Simulation summary

K3SeO4F in I4/mcm
functional: SevenNet-l3i5 (machine-learned potential)
volume of the conventional unit cell: 648.7 Å³
number of formula units Z: 4

Ge₅S₂Se₆Te₂ in P3m1
functional: rVV10
volume of the conventional unit cell: 362.7 Å³
number of formula units Z: 1

NaKPH in P3m1
functional: AM05
volume of the conventional unit cell: 92.20 Å³
number of formula units Z: 1

α-BiB₃O₆
functional: AM05
remark: it relaxed far from the starting structure
volume of the conventional unit cell (20 atoms): 242.8 Å³